At the WC level, NbMoCr3C2 (Cm) shows a density of states within about 0.4 eV of the Fermi level of 0.694 states/eV per atom.